Simulation summary

LiRuIn$_2$ (Fm$\bar{3}$m)
functional: r2SCAN, for the best-conducting or the mean polarisation
remark: above a zero of ε1 at 3.05 eV that is too damped to count
energy of the lowest plasmon for the best-conducting or the mean polarisation: 11.60 eV

BaPb$_3$Sn$_2$ (P$\bar{3}$m1)
functional: r2SCAN, for the best-conducting or the mean polarisation
energy of the lowest plasmon for the best-conducting or the mean polarisation: 11.33 eV